DFT results

According to DFT-r2SCAN, Sr4Ir6O19 [I23, no. 197] has a conventional cell volume of 797.5 Å³, a number of atoms in the cell of 58 and a volume per atom of 13.75 Å³.
At the PET-OMat-S (machine-learned potential) level, Ni2Ge (dinickel germanide) [P-62m, no. 189] shows a conventional cell volume of 108.0 Å³ and a number of atoms in the cell of 9.
At the r²SCANh level, α-magnesium hydride [P4_2/mnm, no. 136] shows a conventional cell volume (6 atoms) of 60.06 Å³.
At the DFT-PBE level, BaSrHfTiO6 [I-4, no. 82] shows a conventional cell volume of 270.9 Å³ and a number of formula units Z of 2.